DFT results

The 237Np Mössbauer spectrum of BaNp2F11 (space group Ima2) was studied in r²SCAN, where its mean isomer shift against NpAl2 equals -22 mm/s. Within r²SCAN, the Mössbauer signal from 237Np nuclei in Ba3Np2VO9 (space group #9) is found to have a mean isomer shift against NpAl2 of -24 mm/s.